Computed values

Crystal  Symmetry  experiment  Method  Result
K  Fm-3m  K (cubic, Im-3m): bulk modulus = 3.33 GPa (298 K)  PET-OMAD-S (machine-learned potential)  incompressibility 3 GPa
PtO2  P-3m1, #164  -  DFT-HSE06  average volume per atom 14.1 Å3/atom